First-principles data

orthorhombic Al₂Ca₅P₆ (#55), Hᵢ, at the allowed chemical potentials that minimize its formation energy by r2SCAN with HSE06 band edges (remark: further charges may be stable) => midgap formation energy 1.40 eV
ScWN3 (P21/m) by r²SCAN => static dielectric constant κ 22.2